Simulation summary

1. F-43m ErAuSn(100)/Fm-3m NaBr(100) stack: r2SCAN+rVV10 work of separation (WoS) 0.358 J m-2, shortest interfacial contact distance 3.01 Å, interface dipole potential step ΔV 1.34 eV
2. I4/mmm Bi₂O₂Se(103)/Fm-3m GeTe(110) stack: r2SCAN+rVV10 work of separation (WoS) 0.556 J m-2, shortest interfacial contact distance 1.92 Å
3. P6₃mc AlN(10-10)/P4₂/nmc ZrO₂(001) stack, coincidence cell 2: r2SCAN+rVV10 work of separation (WoS) 2.28 J m-2, shortest interfacial contact distance 1.78 Å, interface dipole potential step ΔV -0.492 eV
4. P6₃/mmc AuSn(10-11)/P3₁21 BeF₂(10-11) stack: r2SCAN+rVV10 (remark: this method failed a lab check: work of separation) work of separation (WoS) 0.431 J m-2
5. P4₂/mnm RuO₂(100)/F-43m TmNiSb(110) stack: r2SCAN+rVV10 (remark: this method failed a lab check: work of separation) work of separation (WoS) 3.12 J m-2
6. I4/m Ba₂CaWO₆(112)/F-43m InP(110) stack: r2SCAN+rVV10 work of separation (WoS) 0.878 J m-2, shortest interfacial contact distance 2.12 Å, interface dipole potential step ΔV -1.18 eV
7. P3₁21 BaZnO₂(01-12)/P-4m2 AlInAs₂(100) [zincblende (110)] stack: r2SCAN+rVV10 work of separation (WoS) 1.81 J m-2, shortest interfacial contact distance 1.76 Å, interface dipole potential step ΔV -1.34 eV
8. C2/c CaAl₄O₇(11-1)/I4/mmm Bi₂O₂Se(103) stack: r2SCAN+rVV10 work of separation (WoS) 1.56 J m-2, shortest interfacial contact distance 1.80 Å, interface dipole potential step ΔV -0.53 eV
9. Cmc2₁ WP₂(111)/Cmc2₁ MoP₂(111) stack, coincidence cell 2: r2SCAN+rVV10 work of separation (WoS) 3.94 J m-2, shortest interfacial contact distance 2.48 Å, work function difference (WP₂ minus MoP₂) -0.217 eV
10. P4/mmm TiAlN2(001) [rock salt (100)] on I-42d AgGaS2(101): r2SCAN+rVV10 (remark: this method failed a lab check: work of separation) work of separation (WoS) 1.54 J m-2
11. C2/c V₂Se₉(110)/Pnma Sb₂S₃(100) stack: r2SCAN+rVV10 work of separation (WoS) 0.217 J m-2, shortest interfacial contact distance 2.45 Å, interface dipole potential step ΔV 0.416 eV
12. interface between Ce(111) and MoB(110): r2SCAN+rVV10 interfacial cleavage energy 3.46 J m-2, work of adhesion (capped at twice the metal surface energy) 2.87 J m-2, wetting angle θ 0 °, interfacial distance 2.07 Å
13. F-43m ZnS(110)/Fm-3m MgO(100) stack: r2SCAN+rVV10 work of separation (WoS) 0.312 J m-2, shortest interfacial contact distance 2.88 Å, interface dipole potential step ΔV 0.228 eV
14. Fm-3m Yb(100)/Fm-3m Al(100) stack: r2SCAN+rVV10 work of separation (WoS) 1.88 J m-2, shortest interfacial contact distance 2.90 Å, work function difference (Yb minus Al) -1.68 eV
15. interface between K(110) and MoSi₂(001): r2SCAN+rVV10 interfacial cleavage energy 1.05 J m-2, work of adhesion (capped at twice the metal surface energy) 0.26 J m-2, wetting angle θ 0 °, interfacial distance 2.57 Å
16. Ir(111) on Ti-ended Ti2AlN(0001) (211 MAX structure): r2SCAN+rVV10 (remark: this method failed its lab check) interfacial cleavage energy 6.50 J m-2, work of adhesion (capped at twice the metal surface energy) 5.81 J m-2, wetting angle θ 0 °